{"formula": "NiSi3Y", "sg": "Cmmm, No. 65", "xc": "HSE06", "cell volume V (20 atoms) [Å³]": 322.2, "volume per atom [Å³]": 16.11}
{"formula": "AlHf2Ta", "sg": "P4/mmm, No. 123", "xc": "r²SCAN", "cell volume V [Å³]": 77.01, "number of atoms in the cell": 4}
{"formula": "BaGaGeZn2", "sg": "I-4m2, No. 119", "xc": "PET-MAD-S 1.6 (machine-learned potential)", "cell volume V (Z = 2) [Å³]": 218.1, "volume per atom [Å³]": 21.81}
{"formula": "CNbRu", "sg": "P3m1, No. 156", "xc": "PBEsol", "cell volume V (Z = 1) [Å³]": 37.85, "volume per atom [Å³]": 12.62}